Simulation summary

compound & space group & case & theory & remark & result \\
\hline
As1 Cd1 Sb1 Sn1 & Cc, #9 & - & r2SCAN+SOC & The undoped crystal's own electrons and holes change the coefficient by 10 μV/K or more up to 10¹⁹ per cm³ at 300 K, up to 10¹⁹ at 600 K and up to 10²⁰ at 900 K, and the second set's often at heavier doping and lower temperature too. Those values, of which some even have their sign reversed, hang on the gap, and on giving electrons and holes the same relaxation time. r2SCAN usually makes a gap too narrow. HSE06 gives these bands a gap of 0.09 eV & undoped Seebeck coefficient (300 K) -74 μV/K; undoped Seebeck coefficient (600 K) -59 μV/K; undoped Seebeck coefficient (900 K) -58 μV/K \\
Cr5Mn & Cmmm & - & DFT (r2SCAN) & - & volume 13 Å³ per atom \\
La4MgZn2Ga & R-3m & - & DFT (r2SCAN) & - & nearest neighbours (La–Ga) 3.15 Å; nearest neighbours (La–Zn) 3.18 Å; nearest neighbours (La–Mg) 3.36 Å \\
Co2 Ni2 Sn1 U1 & Imm2, #44 & +3.6% biaxial strain parallel to (100), zero out-of-plane strain & DFT-PBEsol & doubtful & mean distance to the nearest neighbour 2.572 Å; shortest distance from Sn to its first shell of neighbours 2.855 Å; longest distance from Sn to its first shell of neighbours 3.069 Å \\
N1 Rh1 Ti2 & R-3m, #166 & - & MACE-MPA-0 (machine-learned potential) & - & formation energy -1.2 eV per atom \\
GaVO4 & I41/amd & - & DFT-PBEsol & without LO-TO splitting & highest zone-center phonon 971 cm⁻¹ \\
BeO2H2(001) on top of Na3OCl(100) & - & - & r2SCAN+rVV10 with HSE06 band edges & - & valence offset (film less substrate) -2.50 eV; conduction offset (film less substrate) 1.45 eV \\
Ca2 Mn1 Ni2 & C2/m, #12 & - & DFT (r2SCAN) & - & nearest neighbours (Ni–Ni) 2.40 Å; nearest neighbours (Mn–Ni) 2.46 Å; nearest neighbours (Ca–Ni) 2.97 Å \\
K2 Pu2 Se6 Zr1 & C2/m, #12 & - & r2SCAN+rVV10 & - & sizes of spin moments (with spin-orbit coupling, Pu) 4.62 μB; net spin moment (with spin-orbit coupling) 9.72 μB per formula unit \\
Ti0.6Ca0.4O1.6 deposited on 4H-SiC & - & - & r2SCAN with hybrid band edges & a learned potential made the glass; this method failed a lab check: barrier for electrons & electron barrier -0.069 eV \\
As1 K2 Te2 & Pnma, #62 & - & r2SCAN+rVV10 & - & electron effective mass 0.51 electron masses \\
In1 N2 P1 Zr4 & P-6m2, #187 & - & DFT (r2SCAN) & - & field gradient Vzz (In) -25.8 ×10²¹ V/m²; field gradient's asymmetry (In) 0.00; quadrupole coupling size (In) 482 MHz; highest NQR line (In) 80.3 MHz; field gradient Vzz (P) -0.08 ×10²¹ V/m²; field gradient's asymmetry (P) 0.00 \\
As1 Rb3 S11 Ta2 & Cc, #9 & - & PBE0 & - & formation energy -1.0 eV per atom \\
In7GeIrO8 & F-43m & - & GW (G₀W₀@r2SCAN) & - & theoretical band gap 1.6 eV \\
Ca2 N1 Nb1 O3 & Cmc21, #36 & - & r2SCAN shifted to the HSE06 gap & - & refractive index at 589 nm (along a) 2.06; refractive index at 589 nm (along b) 2.23; refractive index at 589 nm (along c) 2.21 \\
Mg4 N4 Ti1 & P-1, #2 & v(Mg), Wyckoff 2i, x = 0.24, y = 0.98, z = 0.09, growth conditions giving the defect its lowest formation energy & r2SCAN with HSE06 band edges & - & formation energy with Fermi level at valence band top (charge +3) 3.25 eV; formation energy with Fermi level at valence band top (charge 0) 4.77 eV; formation energy with Fermi level at valence band top (charge -1) 5.69 eV; formation energy with Fermi level at valence band top (charge -2) 6.83 eV \\